Nb₂O₅ in I-4, tetragonal, (100) slab, on: cation
functional: r²SCAN
adsorption energy of H2O on a metal or metalloid ion: -1.01 eV
adsorption energy of NH3 on a metal or metalloid ion: -1.20 eV
adsorption energy of H2O on a metal or metalloid ion less that of NH3: 0.19 eV